Simulation summary

| Crystal | Space group | Case | Method | Remark | Result |
|---|---|---|---|---|---|
| Cs<sub>2</sub>KIrF<sub>6</sub> | Fm-3m, #225 | - | PET-MAD-S 1.6 (machine-learned potential) | - | modulus of rigidity (Hill average) 20.24 GPa; VRH Young's modulus 51.44 GPa; c<sub>11</sub> 83.27 GPa; c<sub>12</sub> 14.51 GPa; c<sub>44</sub> 13.98 GPa; Poisson's ratio (Voigt–Reuss–Hill average) 0.271 |
| BaSc2Si3O10 | P21/m | K on Ba's site, in the growth that favours it most | r2SCAN with HSE06 band edges | further charges may be stable | midgap formation energy -0.49 eV |
| C<sub>13</sub>H<sub>20</sub>ClGaN<sub>2</sub>O<sub>2</sub> | P-1, #2 | - | r2SCAN+rVV10 | - | ΔE<sub>f</sub> -0.28 eV per atom |
| PbSnSTe | P2/m, #10 | - | PET-OMAD-S (machine-learned potential) | - | ΔE<sub>f</sub> -0.40 eV per atom |